K5AuBi2 (R-3m); MACE-MPA-0 (machine-learned potential); elastic constant C44 2.93 GPa; Poisson's ratio from the Hill-averaged bulk and shear moduli 0.343
tetragonal Ag2AlCu (P4mm); PET-MAD-S 1.6 (machine-learned potential) (remark: doubtful: it relaxed to a cell whose proportions differ from the given one's by over 8%); elastic constant C44 61.47 GPa; Poisson's ratio from the Hill-averaged bulk and shear moduli 0.348; longitudinal wave speed cL in a polycrystal 4.108 km s⁻¹; vt (polycrystal) 1.981 km s⁻¹; Debye temperature from elastic wave velocities 268.1 K
Al (Fm-3m); HSE06+D3; elastic constant C44 45.4 GPa; elastic constant C66 45.4 GPa [measured: C44 28.4 GPa (cubic, single crystal)]
rhombohedral CaCdSe2 (R-3m); PET-OMat-S+D3(BJ) (machine-learned potential); elastic constant C44 27.22 GPa; Poisson's ratio from the Hill-averaged bulk and shear moduli 0.295; longitudinal wave speed cL in a polycrystal 4.183 km s⁻¹; vt (polycrystal) 2.255 km s⁻¹; Debye temperature from elastic wave velocities 259.6 K
rhombohedral Ca2CdO6Te (R3); SevenNet-l3i5+D3(BJ) (machine-learned potential); elastic constant C44 38.11 GPa; Poisson's ratio from the Hill-averaged bulk and shear moduli 0.335; longitudinal wave speed cL in a polycrystal 5.657 km s⁻¹; vt (polycrystal) 2.816 km s⁻¹; Debye temperature from elastic wave velocities 395.8 K
tetragonal CoPdPt2 (P4/mmm); PET-OMat-S (machine-learned potential); elastic constant C44 88.72 GPa; Poisson's ratio from the Hill-averaged bulk and shear moduli 0.321; longitudinal wave speed cL in a polycrystal 4.295 km s⁻¹; vt (polycrystal) 2.207 km s⁻¹; Debye temperature from elastic wave velocities 302.2 K
tetragonal ordered TaW0.5Mo0.5 (P4/mmm); PET-MAD-S 1.6 (machine-learned potential); elastic constant C44 63.26 GPa; Poisson's ratio from the Hill-averaged bulk and shear moduli 0.341; longitudinal wave speed cL in a polycrystal 4.123 km s⁻¹; vt (polycrystal) 2.025 km s⁻¹; Debye temperature from elastic wave velocities 264.1 K
Sr3Cr2O6 (I4/mmm); PET-OMat-S (machine-learned potential); elastic constant C44 51.37 GPa; Poisson's ratio from the Hill-averaged bulk and shear moduli 0.263; longitudinal wave speed cL in a polycrystal 6.360 km s⁻¹; vt (polycrystal) 3.609 km s⁻¹; Debye temperature from elastic wave velocities 492.9 K
hexagonal AlMgZn (P-62m); PET-OMAD-S (machine-learned potential); elastic constant C44 30.59 GPa; Poisson's ratio from the Hill-averaged bulk and shear moduli 0.311; longitudinal wave speed cL in a polycrystal 5.122 km s⁻¹; vt (polycrystal) 2.684 km s⁻¹; Debye temperature from elastic wave velocities 344.3 K
rhombohedral ordered Cd0.2Hg0.8Se0.2Te0.8 (R3m); Stillinger-Weber (force field); elastic constant C44 14.56 GPa; Poisson's ratio from the Hill-averaged bulk and shear moduli 0.336; longitudinal wave speed cL in a polycrystal 2.925 km s⁻¹; vt (polycrystal) 1.454 km s⁻¹; Debye temperature from elastic wave velocities 152.1 K
tetragonal AuMgZr2 (P4mm); PET-MAD-S 1.6 (machine-learned potential); elastic constant C44 55.87 GPa; Poisson's ratio from the Hill-averaged bulk and shear moduli 0.325; longitudinal wave speed cL in a polycrystal 3.816 km s⁻¹; vt (polycrystal) 1.945 km s⁻¹; Debye temperature from elastic wave velocities 235.4 K
rhombohedral ordered LiCdP0.5Sb0.5 (R3m); BEEF-vdW; elastic constant C44 21.86 GPa; Poisson's ratio from the Hill-averaged bulk and shear moduli 0.271; longitudinal wave speed cL in a polycrystal 3.888 km s⁻¹; vt (polycrystal) 2.180 km s⁻¹; Debye temperature from elastic wave velocities 255.2 K